{"formula": "Sn5GaMn6Zr", "sg": "P-6m2, #187", "case": "on the lattice of ZrMn6GaPb5", "xc": "optB88-vdW", "density of electronic states g(E) within roughly 0.4 eV on either side of the Fermi level [states/eV per atom]": 0.991, "electron spin polarization in an energy window around E_F [%]": -27.02, "maximum local spin moment [μB]": 3.168}